Compound	Space group	Method	Result
zinc cobalt oxide (ZnCoO3)	C2/c	DFT-HSE06	maximum absolute local magnetic moment on Co (atomic-sphere integration) 0.88 μB
Sr3AlTi2O9	P-3m1	DFT-HSE06	maximum absolute local magnetic moment on O (atomic-sphere integration) 0.13 μB